Calculated properties

According to MS-PBEl, LiNi5 (No. 189) (remark: doubtful: it includes the strain energy of another functional's geometry) has a ΔH_f of 0.1 eV atom⁻¹.
At the mBEEF level, SnNb2GaSb2 (No. 115) shows a ΔH_f of -0.3 eV atom⁻¹.
According to r2SCAN+rVV10, Tl3NbP2Cl2 (No. 42) has a ΔH_f of -0.5 eV atom⁻¹.
At the HSE06 hybrid DFT level, ZrPd2Mg (No. 225) shows a ΔH_f of -0.8 eV atom⁻¹.
According to r2SCAN+rVV10, Pb2FeNbO6 (No. 123) has a ΔH_f of -2.0 eV atom⁻¹.
At the r2SCAN meta-GGA level, Ca2MoO5 (No. 5) shows a ΔH_f of -2.8 eV atom⁻¹.
According to r2SCAN meta-GGA, CdGa4Sb4Se (No. 8) has a ΔH_f of -0.3 eV atom⁻¹.
At the HSE06 hybrid DFT level, MgNbVO6 (Cm) shows a ΔH_f of -2.7 eV atom⁻¹.